Q: What does r2SCAN meta-GGA give for Sc2Fe5ZnB2 (P4/mbm)?
A: The unit-cell volume (Z = 2) is 238.8 Å³.

Q: What does r2SCAN meta-GGA give for Sc4Rh3Au (P4/mmm)?
A: The cell volume V (Z = 1) is 138.2 Å³ and the volume per atom is 17.27 Å³.

Task: estimate the rVV10 result for TiSn3Te4S4 (P2/m).
Answer: unit-cell volume 331.8 Å³, number of atoms in the cell 12 and volume per atom 27.65 Å³

Task: estimate the r2SCAN meta-GGA result for ThTi2N4 (I-42d).
Answer: unit cell volume 360.1 Å³, number of atoms in the cell 28 and volume per atom 12.86 Å³

Task: estimate the DFT (PBEsol) result for wurtzite lithium chloride.
Answer: unit cell volume 80.48 Å³ and number of atoms in the cell 4

Q: What does DFT (PBEsol) give for Pb6SnS7 (R-3)?
A: The unit cell volume (hexagonal axes, 42 atoms) is 1067 Å³.

Q: What does HSE06+D3(BJ) give for Hg3Sb2AsP3 (P31m) (remark: doubtful: it relaxed to a cell whose proportions differ from the given one's by over 8%)?
A: The cell volume V (Z = 1) is 225.0 Å³.

Q: What does r2SCAN meta-GGA give for Pd4Ag4Au (I4/mmm)?
A: The unit cell volume (18 atoms) is 290.7 Å³.

Task: estimate the PET-MAD-S 1.6 (machine-learned potential) result for CsBrF6 (cesium hexafluorobromate(V)) (R-3m).
Answer: cell volume (hexagonal axes, Z = 3) 444.8 Å³

Task: estimate the DFT (PBE) result for CoNiPtSi6 (Imm2).
Answer: cell volume V 254.0 Å³ and number of formula units Z 2

Task: estimate the GAM result for Au3Cu5 (Cmmm).
Answer: unit cell volume (16 atoms) 240.1 Å³ and volume per atom 15.00 Å³

Q: What does DFT (PBEsol) give for In2GaAsP2 (I-4m2)?
A: The conventional cell volume (Z = 2) is 292.7 Å³ and the volume per atom is 24.39 Å³.

Task: estimate the r2SCAN meta-GGA result for AuSbTe (C2/c).
Answer: unit cell volume (Z = 8) 681.4 Å³ and volume per atom 28.39 Å³

Task: estimate the OFR2 result for NbCo2Al (P4/mmm).
Answer: unit-cell volume (Z = 1) 49.75 Å³ and volume per atom 12.44 Å³

Task: estimate the DFT (PBE) result for Cd2ZnSe3 (I-4m2).
Answer: unit cell volume (12 atoms) 331.5 Å³

Task: estimate the PET-OMat-S (machine-learned potential) result for Mg3S2Se (P3m1).
Answer: cell volume (6 atoms) 146.0 Å³ and volume per atom 24.34 Å³

Q: What does HSE06 hybrid DFT give for BeInAl2SiN5 (P21)?
A: The unit cell volume (20 atoms) is 206.8 Å³.

Q: What does r2SCAN+D4 give for CaIn2As2 (R-3m)?
A: The conventional cell volume (hexagonal axes) is 399.6 Å³ and the number of atoms in the cell is 15.

Q: What does BLYP give for BaTiS3 (barium titanium trisulfide) (Pm-3m)?
A: The unit cell volume (Z = 1) is 120.1 Å³ and the volume per atom is 24.02 Å³.

Task: estimate the r2SCAN meta-GGA result for UAgSi (P63/mmc) (remark: doubtful).
Answer: unit-cell volume 114.5 Å³, number of formula units Z 2 and volume per atom 19.08 Å³

Q: What does r2SCAN meta-GGA give for gamma-copper monobromide?
A: The unit-cell volume (Z = 4) is 180.3 Å³ and the volume per atom is 22.54 Å³.

Task: estimate the r2SCAN meta-GGA result for LiHgAs (Fddd).
Answer: cell volume (48 atoms) 1140 Å³

Task: estimate the HSE06 hybrid DFT result for Li2CaGe (Fm-3m).
Answer: unit cell volume 288.0 Å³ and number of atoms in the cell 16

Q: What does r2SCAN meta-GGA give for LaIr2Zn2 (P4/mmm)?
A: The cell volume V (5 atoms) is 94.55 Å³ and the volume per atom is 18.91 Å³.

Task: estimate the r2SCAN+U result for Na2NiO2 (Cmc21).
Answer: unit-cell volume (Z = 4) 232.2 Å³

Q: What does DFT (PBEsol) give for SrZnAsH (R-3m)?
A: The unit cell volume (hexagonal axes) is 463.0 Å³ and the number of formula units Z is 6.

Q: What does DFT (PBEsol) give for spinel disodium molybdate?
A: The unit cell volume is 751.0 Å³ and the number of formula units Z is 8.

Task: estimate the PET-MAD-S 1.6 (machine-learned potential) result for TeMoO6 (Cmcm).
Answer: unit cell volume (32 atoms) 434.6 Å³

Task: estimate the DFT (PBEsol) result for Ba2UMnS6 (Fm-3m).
Answer: volume of the unit cell 950.6 Å³ and number of atoms in the cell 40

Task: estimate the r2SCAN meta-GGA result for Sc6C3N2 (R-3m).
Answer: conventional cell volume (hexagonal axes, Z = 3) 505.1 Å³

Q: What does DFT (PBEsol) give for NbIrSi (Pnma)?
A: The unit cell volume (Z = 4) is 175.5 Å³ and the volume per atom is 14.62 Å³.

Q: What does r2SCAN+rVV10 give for IrMo3Te5 (C2/m)?
A: The unit cell volume is 1776 Å³ and the number of atoms in the cell is 72.